First-principles data

Si2Bi2Se (P2_1/m, #11) / r²SCAN+rVV10 / conventional cell volume: 279.1 Å³ / number of formula units Z: 2
ScRu2Al (P4/mmm) / DFT (r2SCAN) / conventional cell volume (Z = 1): 58.96 Å³
zinc-blende GaN (F-43m, #216) / PBE+D3 / conventional cell volume: 93.61 Å³ / number of atoms in the cell: 8
rutile MoO2 (P4_2/mnm, #136) / DFT (PBEsol) / conventional cell volume: 67.37 Å³ / number of atoms in the cell: 6
TiH (Fm-3m) / DFT (r2SCAN) / conventional cell volume: 638.7 Å³ / number of formula units Z: 32 / volume per atom: 9.980 Å³
CuC2NH2Br (P-1, #2) / HSE06+D3(BJ) / conventional cell volume (Z = 2): 186.9 Å³
Mg3BiSb (P-1) / r²SCAN+rVV10 / conventional cell volume: 301.9 Å³ / number of formula units Z: 2 / volume per atom: 30.19 Å³
PbCdSe2 (R-3m) / DFT (LDA) / conventional cell volume (hexagonal axes, 12 atoms): 292.1 Å³ / volume per atom: 24.34 Å³
InAs (Pa-3) / DFT (r2SCAN) / conventional cell volume: 417.7 Å³ / number of atoms in the cell: 16 / volume per atom: 26.11 Å³
Sc2InGaN4 (P21/m) / PET-MAD-S 1.6 (machine-learned potential) / conventional cell volume: 178.7 Å³ / number of formula units Z: 2
Fe-Co compound Fe4Co (C2/m, #12) / DFT (PBEsol) / conventional cell volume (10 atoms): 109.8 Å³
Mg2ScAs2 (P-3m1) / r²SCAN+D3(BJ) / conventional cell volume (Z = 1): 101.8 Å³
In2Ga3As4Sb (Imm2, #44) / hybrid DFT (HSE06) / conventional cell volume: 523.7 Å³ / number of formula units Z: 2
ErPd2Si (erbium palladium silicide) (Pnma, #62) / DFT (r2SCAN) / conventional cell volume (16 atoms): 274.7 Å³ / volume per atom: 17.17 Å³
Ta-Nb-Bi compound TaNbBi2 (Pmm2, #25) / rev-vdW-DF2 / conventional cell volume: 188.9 Å³ / number of formula units Z: 2